r2SCAN+U run on InVO2 [C2/m] finished: number of electrons in occupied 5s states per In atom = 0.9, normalized first moment of the occupied In 5s projected density of states about E_F = -6.22 eV, number of electrons in occupied 5p states per In atom = 1.5, normalized first moment of the occupied In 5p projected density of states about E_F = -4.00 eV, number of electrons in occupied 3d states per V atom = 3.1, normalized first moment of the occupied V 3d projected density of states about E_F = -2.57 eV
r2SCAN + spin-orbit coupling run on LiGaH3 [P21/c] finished: magnitude of the valence-band spin splitting = 0.00 meV, valence-band spin-splitting strength α_v = 0.00 eV Å, magnitude of the conduction-band spin splitting = 0.00 meV, conduction-band spin-splitting coefficient α = 0.00 eV Å